First-principles data

Calculations on a vacant cadmium site in CdBeGe2P4 [I-4, tetragonal] (optimal growth conditions for forming the defect) with r²SCAN with HSE06 band edges (remark: further charges may be stable) yield a formation energy ΔEf with the Fermi level at the center of the bandgap of 1.78 eV. With r²SCAN with HSE06 band edges, we obtain for a native oxygen interstitial in Zn4O9As2 [P21/c, monoclinic] (optimal growth conditions for forming the defect) a formation energy ΔEf with the Fermi level at the center of the bandgap of 2.83 eV. Calculations on Ca on Ba's site in BaCaZnP2 [Cmc21] (in the growth that favours it most) with r²SCAN+rVV10 with HSE06 band edges yield a formation energy ΔEf with the Fermi level at the center of the bandgap of 0.16 eV. With r²SCAN with HSE06 band edges, we obtain for a lanthanum atom occupying a calcium lattice site in calcium tungstate (CaWO4) [I41/a, tetragonal] (optimal growth conditions for forming the defect) (remark: further charges may be stable) a formation energy ΔEf with the Fermi level at the center of the bandgap of -1.06 eV. Calculations on a vacant oxygen site in alpha-PbO2-type germanium dioxide (optimal growth conditions for forming the defect) with r²SCAN with HSE06 band edges (remark: further charges may be stable) yield a formation energy ΔEf with the Fermi level at the center of the bandgap of 0.62 eV. Calculations on a native nitrogen interstitial in c-hafnium(IV) nitride (chemical potentials set by the host's decomposition products) with r²SCAN with HSE06 band edges yield a formation energy ΔEf with the Fermi level at the center of the bandgap of 3.70 eV. Calculations on a vacant chlorine site in Rb2SeI2Cl4 [I4/m, tetragonal] (chemical potentials set by the host's decomposition products) with r²SCAN+rVV10 with HSE06 band edges yield a formation energy ΔEf with the Fermi level at the center of the bandgap of 0.73 eV. With r²SCAN with HSE06 band edges, we obtain for a praseodymium atom occupying a lanthanum lattice site in Cu2La2O2TeS [P4mm, tetragonal] (1b (0.5 0.5 0.27), allowed μi giving the lowest defect E_form) a formation energy ΔEf with the Fermi level at the center of the bandgap of 0.07 eV. Calculations on a selenium atom occupying a sulfur lattice site in gallium(II) sulfide (GaS) [P-6m2, hexagonal] (2i site at (2/3, 1/3, 0.15), under the growth conditions most favorable for the defect) with r²SCAN+rVV10 with HSE06 band edges yield a formation energy ΔEf with the Fermi level at the center of the bandgap of 0.04 eV. With r²SCAN+rVV10 with HSE06 band edges, we obtain for interstitial H in InAl2Sb3 [Cc] (in the growth that favours it most) a formation energy ΔEf with the Fermi level at the center of the bandgap of 1.65 eV. With r²SCAN with HSE06 band edges, we obtain for a platinum antisite on the zinc site in PtZnF6 [R-3, rhombohedral] (optimal growth conditions for forming the defect) (remark: further charges may be stable) a formation energy ΔEf with the Fermi level at the center of the bandgap of 0.36 eV. With r²SCAN+rVV10 with HSE06 band edges, we obtain for a vacant tellurium site in chalcopyrite silver aluminum telluride (optimal growth conditions for forming the defect) a formation energy ΔEf with the Fermi level at the center of the bandgap of 2.18 eV. With r²SCAN with HSE06 band edges, we obtain for a vacant oxygen site in strontium nitrate (Sr(NO3)2) [Pa-3, cubic] (chemical potentials set by the host's decomposition products) a formation energy ΔEf with the Fermi level at the center of the bandgap of 0.86 eV. With r²SCAN with HSE06 band edges, we obtain for an arsenic atom occupying a carbon lattice site in 4H-silicon carbide (growth environment in which the defect forms most readily, lattice site 2b (1/3, 2/3, 0.44)) (remark: further charges may be stable) a formation energy ΔEf with the Fermi level at the center of the bandgap of 2.84 eV. Calculations on an aluminum atom occupying a silicon lattice site in wurtz-stannite CdAg2SiS4 (optimal growth conditions for forming the defect) with r²SCAN with HSE06 band edges (remark: further charges may be stable) yield a formation energy ΔEf with the Fermi level at the center of the bandgap of 0.12 eV. With r²SCAN+rVV10 with HSE06 band edges, we obtain for a selenium antisite on the zinc site in ordered ZnTe0.5Se0.5 [I-42d, tetragonal] (optimal growth conditions for forming the defect) a formation energy ΔEf with the Fermi level at the center of the bandgap of 2.38 eV. Calculations on interstitial Zr in c-Zr3N4 [I-43d] (in equilibrium with the phases into which the crystal would decompose) with r²SCAN with HSE06 band edges (remark: further charges may be stable) yield a formation energy ΔEf with the Fermi level at the center of the bandgap of 13.17 eV. Calculations on a native barium interstitial in TiBa3S5 [I4/mcm, tetragonal] (optimal growth conditions for forming the defect) with r²SCAN+rVV10 with HSE06 band edges (remark: further charges may be stable) yield a formation energy ΔEf with the Fermi level at the center of the bandgap of 3.74 eV. With r²SCAN with HSE06 band edges, we obtain for a gallium antisite on the indium site in ordered In1.75Ga0.25O3 [C2/c, monoclinic] (4a site (0, 0, 0), most favorable growth conditions for the defect) a formation energy ΔEf with the Fermi level at the center of the bandgap of 0.38 eV. Calculations on a vacant sulfur site in Ag2BaS2 [P-3m1, trigonal] (optimal growth conditions for forming the defect) with r²SCAN with HSE06 band edges (remark: further charges may be stable) yield a formation energy ΔEf with the Fermi level at the center of the bandgap of 2.31 eV.